Calculated properties

Crystal  Symmetry  Functional  Remark  Result
Cs3AlO3  C2/m  r2SCAN  -  unit-cell volume 638.7 Å³; number of formula units Z 4
Au₄Pd₃  No. 71  r²SCAN+rVV10  -  volume of the unit cell 225.1 Å³; number of formula units Z 2
ErZnKH₆  No. 156  r2SCAN  not the ground state  unit cell volume 93.02 Å³; number of atoms in the cell 9
KC4O3N2H4Br  P21/c  r2SCAN  -  unit cell volume (60 atoms) 777.0 Å³